Ga5P2As3 (#160) by r²SCAN → unit-cell volume (hexagonal axes, 30 atoms) 651.6 Å³, volume per atom 21.72 Å³